Q: What does DFT (r2SCAN) give for SrSc4O6 in C2/m?
A: The D_calc is 4.57 g/cm^3, the decomposition energy ΔEd (compound minus competing phases) is 61 meV atom⁻¹, the E_coh per atom is 6.62 eV atom⁻¹ and the total density of states (TDOS) at EF is 0.16 per eV per atom.

Q: What does DFT (r2SCAN) give for Ba2Nb2Se2OF2 in I4/mmm, No. 139?
A: The D_calc is 6.319 g/cm^3, the average nearest-neighbor distance ⟨dNN⟩ is 2.494 Å, the lattice parameter a is 4.279 Å and the average Nb-site bond length (2 nearest neighbors) is 2.140 Å.

Task: estimate the r²SCAN+rVV10 result for Zn4Al13O22(NO2)2F in P-1.
Answer: D_calc 4.00 g/cm^3, decomposition energy ΔEd (compound minus competing phases) 71 meV atom⁻¹ and E_coh per atom 5.76 eV atom⁻¹

Q: What does r²SCAN+rVV10 give for a-AlHfTiOx (Al:Hf:Ti = 56:34:10) (remark: a learned potential made the glass)?
A: The material density is 5.86 g/cm^3.

Task: estimate the DFT (r2SCAN) result for Ba2BN2Br in R-3m.
Answer: D_calc 4.27 g/cm^3, decomposition energy ΔEd (compound minus competing phases) -41 meV atom⁻¹ and E_coh per atom 5.13 eV atom⁻¹

Task: estimate the r²SCAN+rVV10 result for (NOF2)(BF4) in C2.
Answer: D_calc 2.49 g/cm^3, decomposition energy ΔEd (compound minus competing phases) 52 meV atom⁻¹ and E_coh per atom 3.82 eV atom⁻¹

Q: What does DFT (r2SCAN) give for Nb2CrCN2 in Pm, No. 6?
A: The D_calc is 7.577 g/cm^3, the average nearest-neighbor distance ⟨dNN⟩ is 2.151 Å and the mean interatomic distance between chromium and its 6 nearest neighbouring atoms is 2.127 Å.

Q: What does DFT (r2SCAN) give for Cs2CuF6 in I4/mmm?
A: The D_calc is 4.14 g/cm^3, the decomposition energy ΔEd (compound minus competing phases) is -44 meV atom⁻¹ and the E_coh per atom is 3.39 eV atom⁻¹.

Q: What does r²SCAN+rVV10 give for Ag3As2 in Pbcm, No. 57?
A: The D_calc is 8.16 g/cm^3, the decomposition energy ΔEd (compound minus competing phases) is 24 meV atom⁻¹, the E_coh per atom is 3.10 eV atom⁻¹ and the total density of states (TDOS) at EF is 0.18 per eV per atom.

Task: estimate the DFT (r2SCAN) result for Au3LiZn2 in P4/mmm, No. 123.
Answer: D_calc 13.18 g/cm^3, average nearest-neighbor distance ⟨dNN⟩ 2.701 Å and mean interatomic distance between lithium and its 12 nearest neighbouring atoms 2.824 Å

Q: What does DFT (r2SCAN) give for Ge5S2Se2Te in R3m?
A: The D_calc is 5.033 g/cm^3, the average nearest-neighbor distance ⟨dNN⟩ is 2.619 Å, the lattice parameter a is 3.914 Å, the unit-cell edge length c is 53.18 Å and the average Ge-site bond length (6 nearest neighbors) is 2.896 Å.

Q: What does DFT (r2SCAN) give for MgIrIn2 in Fm-3m, No. 225?
A: The D_calc is 10.22 g/cm^3, the decomposition energy ΔEd (compound minus competing phases) is 191 meV atom⁻¹, the E_coh per atom is 3.55 eV atom⁻¹ and the total density of states (TDOS) at EF is 0.32 per eV per atom.

Q: What does r²SCAN+rVV10 give for BPTeSe3 in P1, No. 1?
A: The D_calc is 4.22 g/cm^3, the decomposition energy ΔEd (compound minus competing phases) is 174 meV atom⁻¹ and the E_coh per atom is 3.41 eV atom⁻¹.

Task: estimate the DFT (r2SCAN) result for Ti6Ta5NbN14 in P1.
Answer: D_calc 8.97 g/cm^3, E_coh per atom 7.01 eV atom⁻¹ and total density of states (TDOS) at EF 0.16 per eV per atom

Q: What does DFT (r2SCAN) give for Li4Mn4CN2S in P4/mmm, No. 123?
A: The D_calc is 3.86 g/cm^3 and the E_coh per atom is 3.86 eV atom⁻¹.

Task: estimate the DFT (r2SCAN) result for La7BiP3S3 in R3.
Answer: D_calc 5.78 g/cm^3, decomposition energy ΔEd (compound minus competing phases) 43 meV atom⁻¹, E_coh per atom 5.51 eV atom⁻¹ and total density of states (TDOS) at EF 0.36 per eV per atom